Pd$_2$CuIn (P4/mmm)
functional: GGA-PBEsol
remark: doubtful
average Fermi velocity: 6.204 10⁵ m/s

NiAs-type ScTe (P63/mmc), +2% uniaxial strain along [1-100]
functional: AM05
remark: doubtful
average Fermi velocity: 2.842 10⁵ m/s

WIrNi$_2$ (I4/mmm)
functional: HSE
average Fermi velocity: 4.540 10⁵ m/s

Si (I4/mmm)
functional: MN15-L
remark: doubtful
average Fermi velocity: 17.89 10⁵ m/s

TiNi2Pt (P4/mmm), -3% biaxial strain in the (001) plane
functional: optB88-vdW
average Fermi velocity: 3.098 10⁵ m/s

NiAs-type TiS
functional: HSE
average Fermi velocity: 3.254 10⁵ m/s

1T-SiTe$_2$ (P-3m1)
functional: DFT-LDA
average Fermi velocity: 5.754 10⁵ m/s

PdV (Pm-3m)
functional: vdW-DF2
remark: doubtful
average Fermi velocity: 3.027 10⁵ m/s
spin polarization around the Fermi energy: 46.44 %

Ag$_2$ZnSn (Cmmm)
functional: GGA-PBEsol
remark: doubtful
average Fermi velocity: 9.564 10⁵ m/s

Ba$_2$PtCu (R3m)
functional: r²SCAN
remark: doubtful
average Fermi velocity: 3.431 10⁵ m/s

SnAgGe (F-43m)
functional: HSE12s
remark: doubtful
average Fermi velocity: 10.21 10⁵ m/s

Nb$_2$MoRu (P4/mmm)
functional: GGA-PBEsol
remark: doubtful
average Fermi velocity: 3.734 10⁵ m/s

Zn$_3$Al (P-6m2)
functional: SCAN
remark: doubtful
average Fermi velocity: 10.78 10⁵ m/s